First-principles data

tetragonal Mo5W4Al in P4/mmm was studied in LDA, where its cell volume (10 atoms) equals 152.0 Å³.
Within r2SCAN, Hf5ZrSe3 in R3 is found to have a cell volume (hexagonal axes, 27 atoms) of 570.8 Å³ and a volume per atom of 21.14 Å³.
Within PBEsol, TaGe2 in Fddd is found to have a cell volume of 381.9 Å³, a number of atoms in the cell of 24 and a volume per atom of 15.91 Å³.
monoclinic Li3(N3)2Cl in C2/m was studied in r²SCAN+rVV10, where its cell volume (20 atoms) equals 236.8 Å³.
monoclinic CsAlTe3 in P21/c was studied in r²SCAN+rVV10, where its cell volume (Z = 4) equals 786.0 Å³.
ZrPt2Zn in Fm-3m was studied in LDA, where its cell volume (16 atoms) equals 253.7 Å³.
Within r2SCAN, orthorhombic Hf24MnGe15 in Imm2 is found to have a cell volume of 1502 Å³ and a number of atoms in the cell of 80.
tetragonal TlRbLi2Te2 in P4mm was studied in PBEsol, where its cell volume equals 179.5 Å³ and its number of atoms in the cell equals 6.